| Crystal | Symmetry | Theory | Result |
|---|---|---|---|
| cubic Cs₂I₆Po | Fm-3m | r²SCAN+D3(BJ)-ATM | unit cell volume 1673 Å³; number of atoms in the cell 36 |
| monoclinic AgCuO₈Sr₄ | C2/m | DFT (PBE) | unit cell volume (Z = 2) 399.4 Å³; volume per atom 14.27 Å³ |
| monoclinic Se₂Te₂Y₃ | C2/m | r²SCAN+rVV10 | unit cell volume 409.5 Å³; number of formula units Z 2; volume per atom 29.25 Å³ |
| Hf2Mo2C3 | R-3m | r²SCAN+rVV10 | unit cell volume (hexagonal axes, Z = 3) 264.4 Å³; volume per atom 12.59 Å³ |
| monoclinic HO₄RbS | P2₁/c | r2SCAN meta-GGA | unit cell volume (Z = 8) 836.6 Å³ |
| t-HfO₂ | - | PET-OMat-S (machine-learned potential) | unit cell volume (6 atoms) 67.50 Å³ |
| rhombohedral Cu₃S₂ | R32 | DFT (PBEsol) | unit cell volume (hexagonal axes, 15 atoms) 218.7 Å³ |
| tetragonal F₇K₃Mg₂ | I4/mmm | r2SCAN meta-GGA | unit cell volume (24 atoms) 332.2 Å³ |
| AgAuTl2Te8 | P-1 | HISS | unit cell volume 383.7 Å³; number of atoms in the cell 12; volume per atom 31.97 Å³ |
| rhombohedral Al₂Cr₃CuSe₈ | R3m | r2SCAN meta-GGA | unit cell volume (hexagonal axes, Z = 3) 867.3 Å³ |
| triclinic La₃PSb₅Y₃ | P1 | PET-OMat-S (machine-learned potential) | unit cell volume (12 atoms) 373.3 Å³ |
| monoclinic ordered CaMg₂Te₂.₅S₀.₅ | C2/m | r2SCAN meta-GGA | unit cell volume 642.8 Å³; number of atoms in the cell 24 |
| tetragonal AlNbO₆Pb₂ | P4/mmm | DFT (PBEsol) | unit cell volume 121.2 Å³; number of atoms in the cell 10 |
| trigonal Al₃CuNi | P3m1 | DFT (PBE) | unit cell volume (Z = 1) 72.11 Å³ |
| tetragonal Pd₄Sb₃Sr₂Zn | P-4m2 | r2SCAN meta-GGA | unit cell volume 223.9 Å³; number of formula units Z 1; volume per atom 22.39 Å³ |
| tetragonal AgInMg₂Te₄ | I-42m | r²SCAN+rVV10 | unit cell volume (16 atoms) 534.7 Å³ |
| hexagonal Ni₄Si₂Zr₃ | P-62m | r2SCAN meta-GGA | unit cell volume 132.6 Å³; number of formula units Z 1; volume per atom 14.73 Å³ |
| triclinic AlAs₃₂BiCd₁₅Ge₁₅ | P1 | HSEsol | unit cell volume (64 atoms) 1600 Å³; volume per atom 25.00 Å³ |
| rhombohedral C₇Ta₃Ti₂V₂ | R-3m | DFT (PBEsol) | unit cell volume (hexagonal axes, Z = 3) 421.8 Å³; volume per atom 10.04 Å³ |
| tetragonal CrPt₅ | P4/mmm | DFT (PBEsol) | unit cell volume 86.35 Å³; number of formula units Z 1 |
| Ce2HfO5 | C2/c | r2SCAN meta-GGA | unit cell volume 473.0 Å³; number of formula units Z 4; volume per atom 14.78 Å³ |
| cubic GePb₇ | P-43m | DFT (PBE) | unit cell volume 329.7 Å³; number of formula units Z 1; volume per atom 41.21 Å³ |
| monoclinic Ca₂O₈Zr₃ | C2/m | PBE0 | unit cell volume (26 atoms) 371.3 Å³ |
| tetragonal Al₄Fe₅Mn | P4/m | DFT (PBEsol) | unit cell volume 112.1 Å³; number of atoms in the cell 10 |